Simulation summary

MgMnVF$_6$ (space group P4$_2$nm) was studied in r2SCAN+U, where its principal component of the electric field gradient at the magnesium site equals 0.64 ×10²¹ V/m², its Mg quadrupolar asymmetry parameter η$_Q$ equals 0.39, its magnitude of the Mg quadrupole coupling constant equals 3.09 MHz, its maximum magnesium nuclear quadrupole resonance (NQR) frequency equals 0.901 MHz, its principal component of the electric field gradient at the manganese site equals 2.48 ×10²¹ V/m² and its Mn quadrupolar asymmetry parameter η$_Q$ equals 0.08.